First-principles data

LaMg2Ag3 (P4/mmm) / r2SCAN / CIE L*: 87 / CIELAB a*: -2 / b*: 3 / C*: 3
Y3Pd2Al7 (R-3m) / r2SCAN / CIE L*: 76 / CIELAB a*: -1 / b*: -2 / C*: 2